DFT results

monoclinic Cu2SnS2 (copper tin sulfide) (#6) / r2SCAN / vibrational free energy (50 K) 26 meV/atom / vibrational free energy (100 K) 19 meV/atom / vibrational free energy (298 K) -44 meV/atom / vibrational free energy (600 K) -200 meV/atom / vibrational free energy (1000 K) -467 meV/atom
rhombohedral MgCoF6 (magnesium cobalt fluoride) (#148) / r²SCAN+U / vibrational free energy (50 K) 63 meV/atom / vibrational free energy (100 K) 62 meV/atom / vibrational free energy (200 K) 53 meV/atom / vibrational free energy (298 K) 37 meV/atom / vibrational free energy (600 K) -51 meV/atom / vibrational free energy (1000 K) -222 meV/atom
BiInS2 (R-3m) / r²SCAN+rVV10 / vibrational free energy (50 K) 20 meV/atom / vibrational free energy (100 K) 12 meV/atom / vibrational free energy (200 K) -16 meV/atom / vibrational free energy (298 K) -56 meV/atom / vibrational free energy (600 K) -224 meV/atom / vibrational free energy (1000 K) -506 meV/atom
BaGe3 (P63/mmc) / r2SCAN / vibrational free energy (50 K) 19 meV/atom / vibrational free energy (100 K) 12 meV/atom / vibrational free energy (200 K) -16 meV/atom / vibrational free energy (298 K) -56 meV/atom / vibrational free energy (600 K) -222 meV/atom / vibrational free energy (1000 K) -503 meV/atom
monoclinic LaY3Se6 (lanthanum yttrium selenide) (#11) / r²SCAN+rVV10 / vibrational free energy (50 K) 25 meV/atom / vibrational free energy (100 K) 20 meV/atom / vibrational free energy (200 K) -3 meV/atom / vibrational free energy (298 K) -37 meV/atom / vibrational free energy (600 K) -185 meV/atom / vibrational free energy (1000 K) -441 meV/atom
orthorhombic WO(PO4) (#19) / r²SCAN+U / vibrational free energy (50 K) 90 meV/atom / vibrational free energy (100 K) 88 meV/atom / vibrational free energy (200 K) 80 meV/atom / vibrational free energy (298 K) 66 meV/atom / vibrational free energy (600 K) -10 meV/atom / vibrational free energy (1000 K) -163 meV/atom
orthorhombic TlAgThSe3 (thallium silver thorium selenide) (#63) / r²SCAN+rVV10 / vibrational free energy (50 K) 17 meV/atom / vibrational free energy (100 K) 8 meV/atom / vibrational free energy (200 K) -24 meV/atom / vibrational free energy (298 K) -67 meV/atom / vibrational free energy (600 K) -245 meV/atom / vibrational free energy (1000 K) -541 meV/atom
BaPd2P2 (P4/mmm) / r2SCAN / vibrational free energy (50 K) 28 meV/atom / vibrational free energy (100 K) 23 meV/atom / vibrational free energy (200 K) 0.0 meV/atom / vibrational free energy (298 K) -34 meV/atom / vibrational free energy (600 K) -180 meV/atom / vibrational free energy (1000 K) -433 meV/atom
monoclinic Na2Ti3O7 (sodium trititanate) (#11) / r2SCAN / vibrational free energy (50 K) 66 meV/atom / vibrational free energy (100 K) 65 meV/atom / vibrational free energy (200 K) 56 meV/atom / vibrational free energy (298 K) 39 meV/atom / vibrational free energy (600 K) -48 meV/atom / vibrational free energy (1000 K) -219 meV/atom
PtGeS (Pca21) / r2SCAN / vibrational free energy (50 K) 41 meV/atom / vibrational free energy (100 K) 39 meV/atom / vibrational free energy (200 K) 25 meV/atom / vibrational free energy (298 K) 1 meV/atom / vibrational free energy (600 K) -112 meV/atom / vibrational free energy (1000 K) -321 meV/atom
orthorhombic BaCo(SeO3)2 (#62) / r²SCAN+U / vibrational free energy (50 K) 61 meV/atom / vibrational free energy (100 K) 58 meV/atom / vibrational free energy (200 K) 45 meV/atom / vibrational free energy (298 K) 24 meV/atom / vibrational free energy (600 K) -77 meV/atom / vibrational free energy (1000 K) -268 meV/atom
tetragonal Sc-Zn compound ScZn12 (#139) / r2SCAN / vibrational free energy (50 K) 26 meV/atom / vibrational free energy (100 K) 21 meV/atom / vibrational free energy (200 K) -1 meV/atom / vibrational free energy (298 K) -35 meV/atom / vibrational free energy (600 K) -182 meV/atom / vibrational free energy (1000 K) -436 meV/atom
rhombohedral Cu2MgCr4S8 (copper magnesium chromium sulfide) (#166) / r2SCAN / vibrational free energy (50 K) 44 meV/atom / vibrational free energy (100 K) 42 meV/atom / vibrational free energy (200 K) 30 meV/atom / vibrational free energy (298 K) 8 meV/atom / vibrational free energy (600 K) -100 meV/atom / vibrational free energy (1000 K) -302 meV/atom
orthorhombic Cu2HgSiSe2S2 (#42) / r2SCAN / vibrational free energy (50 K) 33 meV/atom / vibrational free energy (100 K) 28 meV/atom / vibrational free energy (200 K) 7 meV/atom / vibrational free energy (298 K) -25 meV/atom / vibrational free energy (600 K) -164 meV/atom / vibrational free energy (1000 K) -408 meV/atom
orthorhombic Sm(SeO3)Cl (#62) / r2SCAN / vibrational free energy (50 K) 55 meV/atom / vibrational free energy (100 K) 51 meV/atom / vibrational free energy (200 K) 36 meV/atom / vibrational free energy (298 K) 11 meV/atom / vibrational free energy (600 K) -102 meV/atom / vibrational free energy (1000 K) -307 meV/atom
rhombohedral Sr3RuO6 (strontium ruthenium oxide) (#148) / r2SCAN / vibrational free energy (50 K) 54 meV/atom / vibrational free energy (100 K) 52 meV/atom / vibrational free energy (200 K) 41 meV/atom / vibrational free energy (298 K) 21 meV/atom / vibrational free energy (600 K) -78 meV/atom / vibrational free energy (1000 K) -267 meV/atom
monoclinic Ca2ScMoO6 (calcium scandium molybdenum oxide) (#14) / r²SCAN+U / vibrational free energy (50 K) 63 meV/atom / vibrational free energy (100 K) 62 meV/atom / vibrational free energy (200 K) 54 meV/atom / vibrational free energy (298 K) 38 meV/atom / vibrational free energy (600 K) -48 meV/atom / vibrational free energy (1000 K) -219 meV/atom
orthorhombic Pb6MoO6(BO3)2 (#63) / r²SCAN+rVV10 / vibrational free energy (50 K) 65 meV/atom / vibrational free energy (100 K) 61 meV/atom / vibrational free energy (200 K) 43 meV/atom / vibrational free energy (298 K) 18 meV/atom / vibrational free energy (600 K) -96 meV/atom / vibrational free energy (1000 K) -300 meV/atom
SmEr3S6 (P21/m) / r2SCAN / vibrational free energy (50 K) 34 meV/atom / vibrational free energy (100 K) 30 meV/atom / vibrational free energy (200 K) 13 meV/atom / vibrational free energy (298 K) -16 meV/atom / vibrational free energy (600 K) -145 meV/atom / vibrational free energy (1000 K) -375 meV/atom
orthorhombic Y-Au compound YAu (#63) / r2SCAN / vibrational free energy (50 K) 18 meV/atom / vibrational free energy (100 K) 11 meV/atom / vibrational free energy (200 K) -19 meV/atom / vibrational free energy (298 K) -59 meV/atom / vibrational free energy (600 K) -229 meV/atom / vibrational free energy (1000 K) -515 meV/atom
half-Heusler LiGaSi / r2SCAN / vibrational free energy (50 K) 47 meV/atom / vibrational free energy (100 K) 45 meV/atom / vibrational free energy (200 K) 34 meV/atom / vibrational free energy (298 K) 13 meV/atom / vibrational free energy (600 K) -91 meV/atom / vibrational free energy (1000 K) -286 meV/atom
monoclinic K3LiIrO4 (potassium lithium iridium oxide) (#15) / r2SCAN / vibrational free energy (50 K) 53 meV/atom / vibrational free energy (100 K) 49 meV/atom / vibrational free energy (200 K) 35 meV/atom / vibrational free energy (298 K) 11 meV/atom / vibrational free energy (600 K) -100 meV/atom / vibrational free energy (1000 K) -303 meV/atom
tetragonal CaMg2MnSe4 (calcium magnesium manganese selenide) (#139) / r2SCAN / vibrational free energy (50 K) 27 meV/atom / vibrational free energy (100 K) 22 meV/atom / vibrational free energy (200 K) 1 meV/atom / vibrational free energy (298 K) -31 meV/atom / vibrational free energy (600 K) -174 meV/atom / vibrational free energy (1000 K) -423 meV/atom
monoclinic Bi2CoMnO6 (bismuth cobalt manganese oxide) (#15) / r²SCAN+U / vibrational free energy (50 K) 57 meV/atom / vibrational free energy (100 K) 55 meV/atom / vibrational free energy (200 K) 43 meV/atom / vibrational free energy (298 K) 24 meV/atom / vibrational free energy (600 K) -74 meV/atom / vibrational free energy (1000 K) -260 meV/atom
Pb3O4 (P42/mbc) / r2SCAN / vibrational free energy (50 K) 45 meV/atom / vibrational free energy (100 K) 41 meV/atom / vibrational free energy (200 K) 23 meV/atom / vibrational free energy (298 K) -5 meV/atom / vibrational free energy (600 K) -128 meV/atom / vibrational free energy (1000 K) -348 meV/atom
orthorhombic GeTe (germanium telluride) (#62) / r²SCAN+rVV10 / vibrational free energy (50 K) 19 meV/atom / vibrational free energy (100 K) 12 meV/atom / vibrational free energy (200 K) -17 meV/atom / vibrational free energy (298 K) -58 meV/atom / vibrational free energy (600 K) -227 meV/atom / vibrational free energy (1000 K) -511 meV/atom
orthorhombic RbVO3 (rubidium metavanadate) (#57) / r2SCAN / vibrational free energy (50 K) 63 meV/atom / vibrational free energy (100 K) 59 meV/atom / vibrational free energy (200 K) 43 meV/atom / vibrational free energy (298 K) 19 meV/atom / vibrational free energy (600 K) -92 meV/atom / vibrational free energy (1000 K) -293 meV/atom
tetragonal CoGaCrO4 (cobalt gallium chromium oxide) (#91) / r²SCAN+U / vibrational free energy (50 K) 72 meV/atom / vibrational free energy (100 K) 71 meV/atom / vibrational free energy (200 K) 65 meV/atom / vibrational free energy (298 K) 51 meV/atom / vibrational free energy (600 K) -24 meV/atom / vibrational free energy (1000 K) -179 meV/atom
cubic Ba-Mg compound Ba6Mg23 (#225) / r2SCAN / vibrational free energy (50 K) 26 meV/atom / vibrational free energy (100 K) 22 meV/atom / vibrational free energy (200 K) 0.0 meV/atom / vibrational free energy (298 K) -33 meV/atom / vibrational free energy (600 K) -178 meV/atom / vibrational free energy (1000 K) -430 meV/atom
rhombohedral MgHfO3 (magnesium hafnate) (#148) / r2SCAN / vibrational free energy (50 K) 68 meV/atom / vibrational free energy (100 K) 66 meV/atom / vibrational free energy (200 K) 59 meV/atom / vibrational free energy (298 K) 44 meV/atom / vibrational free energy (600 K) -38 meV/atom / vibrational free energy (1000 K) -201 meV/atom
beta-CsBiS2 (P21/c) / r²SCAN+rVV10 / vibrational free energy (50 K) 21 meV/atom / vibrational free energy (100 K) 13 meV/atom / vibrational free energy (200 K) -17 meV/atom / vibrational free energy (298 K) -58 meV/atom / vibrational free energy (600 K) -228 meV/atom / vibrational free energy (1000 K) -513 meV/atom
orthorhombic MnNiSi (manganese nickel silicide) (#62) / r2SCAN / vibrational free energy (50 K) 47 meV/atom / vibrational free energy (100 K) 46 meV/atom / vibrational free energy (200 K) 35 meV/atom / vibrational free energy (298 K) 15 meV/atom / vibrational free energy (600 K) -87 meV/atom / vibrational free energy (1000 K) -280 meV/atom